Calculations on Al11 N1 O15 (P1) with r2SCAN yield an Al-projected mean phonon frequency of 443 cm⁻¹, an O-projected mean phonon frequency of 528 cm⁻¹ and a N-projected mean phonon frequency of 695 cm⁻¹. Calculations on Cu1 Mn1 O8 P2 (P21/m) with r2SCAN+U yield a DOS-weighted average phonon frequency ω_av of 484 cm⁻¹, a Debye temperature from the mean phonon frequency of 928 K, a widest phononic band gap of 214 cm⁻¹, a zero-point energy (ZPE) of 89.9 meV per atom and a specific heat c_v at 298 K of 0.634 kJ/(kg K). With r2SCAN, we obtain for Li1 Rb1 S1 (P4/nmm) a Rb-projected mean phonon frequency of 80 cm⁻¹, a Li-projected mean phonon frequency of 312 cm⁻¹ and a S-projected mean phonon frequency of 178 cm⁻¹. With r2SCAN+rVV10, we obtain for Ag1 Ca1 La1 Te3 (P21/m) an Ag-projected mean phonon frequency of 84 cm⁻¹, a Ca-projected mean phonon frequency of 166 cm⁻¹, a La-projected mean phonon frequency of 97 cm⁻¹ and a Te-projected mean phonon frequency of 97 cm⁻¹. With r2SCAN, we obtain for HfNiGe (F-43m) a Hf-projected mean phonon frequency of 135 cm⁻¹, a Ni-projected mean phonon frequency of 224 cm⁻¹ and a Ge-projected mean phonon frequency of 192 cm⁻¹. Calculations on La2O (P4/mmm) with r2SCAN yield a La-projected mean phonon frequency of 86 cm⁻¹ and an O-projected mean phonon frequency of 267 cm⁻¹. With r2SCAN, we obtain for HfZrO4 (P-4m2) a Hf-projected mean phonon frequency of 146 cm⁻¹, a Zr-projected mean phonon frequency of 216 cm⁻¹ and an O-projected mean phonon frequency of 453 cm⁻¹. With r2SCAN, we obtain for Ba1 Mo2 O12 P2 (P21/c) a Ba-projected mean phonon frequency of 85 cm⁻¹, a Mo-projected mean phonon frequency of 273 cm⁻¹, a P-projected mean phonon frequency of 637 cm⁻¹ and an O-projected mean phonon frequency of 496 cm⁻¹. Calculations on As2 Se2 Te1 (C2/m) with r2SCAN+rVV10 yield an As-projected mean phonon frequency of 139 cm⁻¹, a Te-projected mean phonon frequency of 97 cm⁻¹ and a Se-projected mean phonon frequency of 129 cm⁻¹. With r2SCAN+rVV10, we obtain for ordered MgTe0.75S0.25 (Pmm2) a Mg-projected mean phonon frequency of 234 cm⁻¹, a Te-projected mean phonon frequency of 95 cm⁻¹ and a S-projected mean phonon frequency of 218 cm⁻¹. With r2SCAN, we obtain for B2 ScIr (Pm-3m) a Sc-projected mean phonon frequency of 247 cm⁻¹ and an Ir-projected mean phonon frequency of 117 cm⁻¹. Calculations on Ca2Ge7O16 (P-4b2) with r2SCAN yield a Ca-projected mean phonon frequency of 222 cm⁻¹, a Ge-projected mean phonon frequency of 292 cm⁻¹ and an O-projected mean phonon frequency of 498 cm⁻¹. With r2SCAN, we obtain for B6 Ho1 O18 Sc1 Sr6 (R-3) a Sr-projected mean phonon frequency of 134 cm⁻¹, a Ho-projected mean phonon frequency of 132 cm⁻¹, a Sc-projected mean phonon frequency of 306 cm⁻¹, a B-projected mean phonon frequency of 901 cm⁻¹ and an O-projected mean phonon frequency of 465 cm⁻¹. Calculations on Hg1 K2 Rb2 Sb2 (R-3m) with r2SCAN+rVV10 yield a Rb-projected mean phonon frequency of 62 cm⁻¹, a K-projected mean phonon frequency of 93 cm⁻¹, a Hg-projected mean phonon frequency of 66 cm⁻¹ and a Sb-projected mean phonon frequency of 85 cm⁻¹. With r2SCAN, we obtain for Be1 S1 (P42/mnm) a Be-projected mean phonon frequency of 497 cm⁻¹ and a S-projected mean phonon frequency of 288 cm⁻¹. Calculations on MgZn2O3 (Imm2) with r2SCAN yield a Mg-projected mean phonon frequency of 361 cm⁻¹, a Zn-projected mean phonon frequency of 185 cm⁻¹ and an O-projected mean phonon frequency of 453 cm⁻¹. With r2SCAN, we obtain for Cr1 N2 Sc1 (R-3m) a Sc-projected mean phonon frequency of 299 cm⁻¹, a Cr-projected mean phonon frequency of 271 cm⁻¹ and a N-projected mean phonon frequency of 537 cm⁻¹. With r2SCAN+U, we obtain for Cs2 F6 Mn1 (Fm-3m) a Cs-projected mean phonon frequency of 61 cm⁻¹, a Mn-projected mean phonon frequency of 380 cm⁻¹ and a F-projected mean phonon frequency of 297 cm⁻¹. With r2SCAN, we obtain for Fe2 Na3 S4 (Pnma) a Na-projected mean phonon frequency of 142 cm⁻¹, a Fe-projected mean phonon frequency of 200 cm⁻¹ and a S-projected mean phonon frequency of 220 cm⁻¹. With r2SCAN, we obtain for Au1 Mn3 N1 (Pm-3m) a Mn-projected mean phonon frequency of 216 cm⁻¹, an Au-projected mean phonon frequency of 93 cm⁻¹ and a N-projected mean phonon frequency of 527 cm⁻¹. Calculations on KH2C10O8S4 (P-1) with r2SCAN yield a K-projected mean phonon frequency of 116 cm⁻¹, a H-projected mean phonon frequency of 1295 cm⁻¹, a C-projected mean phonon frequency of 863 cm⁻¹, an O-projected mean phonon frequency of 492 cm⁻¹ and a S-projected mean phonon frequency of 328 cm⁻¹. With r2SCAN+U, we obtain for NiCrV4O12 (P1) a DOS-weighted average phonon frequency ω_av of 397 cm⁻¹, a Debye temperature from the mean phonon frequency of 761 K, a widest phononic band gap of 51 cm⁻¹, a zero-point energy (ZPE) of 73.8 meV per atom and a specific heat c_v at 298 K of 0.646 kJ/(kg K). With r2SCAN, we obtain for SrCa2WN4 (Pmn21) a Sr-projected mean phonon frequency of 138 cm⁻¹, a Ca-projected mean phonon frequency of 225 cm⁻¹, a W-projected mean phonon frequency of 192 cm⁻¹ and a N-projected mean phonon frequency of 492 cm⁻¹. With r2SCAN+rVV10, we obtain for Cr1 S3 Sb1 (Pnma) a Cr-projected mean phonon frequency of 232 cm⁻¹, a Sb-projected mean phonon frequency of 107 cm⁻¹ and a S-projected mean phonon frequency of 254 cm⁻¹. With r2SCAN+rVV10, we obtain for Ag2 Cu1 Sb1 Se4 (I-42m) a DOS-weighted average phonon frequency ω_av of 120 cm⁻¹, a Debye temperature from the mean phonon frequency of 230 K, a widest phononic band gap of 12 cm⁻¹, a zero-point energy (ZPE) of 22.3 meV per atom and a specific heat c_v at 298 K of 0.269 kJ/(kg K). Calculations on Ag1 O4 Ru1 (I41/a) with r2SCAN yield a DOS-weighted average phonon frequency ω_av of 317 cm⁻¹, a Debye temperature from the mean phonon frequency of 609 K, a widest phononic band gap of 339 cm⁻¹, a zero-point energy (ZPE) of 59.0 meV per atom and a specific heat c_v at 298 K of 0.434 kJ/(kg K). With r2SCAN, we obtain for Sn1 Te1 Zr1 (P4/nmm) a DOS-weighted average phonon frequency ω_av of 134 cm⁻¹, a Debye temperature from the mean phonon frequency of 256 K, a widest phononic band gap of 0 cm⁻¹, a zero-point energy (ZPE) of 24.8 meV per atom and a specific heat c_v at 298 K of 0.214 kJ/(kg K). With r2SCAN+U+rVV10, we obtain for Fe3(PO4)2·8H2O (C2/m) a Fe-projected mean phonon frequency of 204 cm⁻¹, a H-projected mean phonon frequency of 1698 cm⁻¹, a P-projected mean phonon frequency of 634 cm⁻¹ and an O-projected mean phonon frequency of 455 cm⁻¹. Calculations on Sr2CoNbO6 (Fm-3m) with r2SCAN+U yield a Sr-projected mean phonon frequency of 132 cm⁻¹, a Co-projected mean phonon frequency of 336 cm⁻¹, a Nb-projected mean phonon frequency of 271 cm⁻¹ and an O-projected mean phonon frequency of 433 cm⁻¹. Calculations on Rb2(NH3)2C2 (C2/m) with r2SCAN yield a Rb-projected mean phonon frequency of 68 cm⁻¹, a C-projected mean phonon frequency of 468 cm⁻¹, a N-projected mean phonon frequency of 454 cm⁻¹ and a H-projected mean phonon frequency of 1692 cm⁻¹. Calculations on F7 Rb3 U1 (Cm) with r2SCAN+U yield a Rb-projected mean phonon frequency of 85 cm⁻¹, a U-projected mean phonon frequency of 124 cm⁻¹ and a F-projected mean phonon frequency of 233 cm⁻¹. Calculations on rock-salt ScSb (Fm-3m) with r2SCAN+rVV10 yield a Sc-projected mean phonon frequency of 188 cm⁻¹ and a Sb-projected mean phonon frequency of 121 cm⁻¹.